Simulation summary

- InGaAlSb3 (Cm): PBE unit-cell volume (Z = 4) 771.4 Å³
- BaScGeF (P4/nmm): SG4 cell volume V (8 atoms) 195.9 Å³
- RbPbCuCl4 (P21/m): r2SCAN+rVV10 volume of the conventional unit cell (14 atoms) 364.6 Å³, volume per atom 26.04 Å³
- Ti₇MnFe₁₆Si₈ (titanium manganese iron silicide) (R3m): r²SCAN cell volume V (hexagonal axes, Z = 3) 1073 Å³
- Ca-Pd-Ga compound CaPd₂Ga₃ (P6/mmm): HSE06 conventional cell volume 107.6 Å³, number of atoms in the cell 6, volume per atom 17.93 Å³
- PdIrGe (palladium iridium germanide) (P6₃mc): PBEsol cell volume (Z = 2) 89.17 Å³
- CrTiHfN₃ (chromium titanium hafnium nitride) (Imm2): PBEsol conventional cell volume 118.1 Å³, number of formula units Z 2
- ThO (thorium(II) oxide) (P4/nmm): r2SCAN+rVV10 volume of the unit cell (Z = 2) 91.48 Å³
- TlAg₃HfTe₄ (thallium silver hafnium telluride) (P-43m): r2SCAN+rVV10 conventional cell volume 309.5 Å³, number of atoms in the cell 9, volume per atom 34.39 Å³
- LiCuIn2Se4 (I-4): r2SCAN+rVV10 unit cell volume 398.6 Å³, number of formula units Z 2
- CuPt-ordered Ga2PAs (R3m): LDA conventional cell volume (hexagonal axes) 249.0 Å³, number of formula units Z 3, volume per atom 20.75 Å³
- CsPuBr6 (R-3m): r2SCAN+U cell volume V (hexagonal axes) 933.4 Å³, number of atoms in the cell 24, volume per atom 38.89 Å³